Task: estimate the r2SCAN result for B6AsP5 (C2).
Answer: unit-cell volume (Z = 2) 287.5 Å³

Task: estimate the PBE result for Al3O3N (R-3m).
Answer: unit-cell volume (hexagonal axes, Z = 6) 392.7 Å³